crystal & symmetry & case & theory & result \\
\hline
monoclinic BaSr2OsO6(O2) & P2/m & 189Os Mössbauer spectrum & r²SCAN & Os IS (vs. 189Ir source) -2.65 mm/s \\
monoclinic Lu2Os2Si2C & C2/m & 189Os Mössbauer spectrum & r²SCAN & Os IS (vs. 189Ir source) -0.51 mm/s \\
tetragonal RbOsIrP2 & I-4m2 & 189Os Mössbauer spectrum & r²SCAN & Os IS (vs. 189Ir source) 0.45 mm/s \\
triclinic CuOs2F12 & P-1 & 189Os Mössbauer spectrum & r2SCAN+rVV10 & Os IS (vs. 189Ir source) 0.24 mm/s \\
monoclinic RbLiOs2O8 & C2/m & 189Os Mössbauer spectrum & r²SCAN & Os IS (vs. 189Ir source) -2.73 mm/s \\
cubic Ba2OsH6 & Fm-3m & 189Os Mössbauer spectrum & r²SCAN & Os IS (vs. 189Ir source) 0.36 mm/s; eQV_zz(Os) 0.00 mm/s \\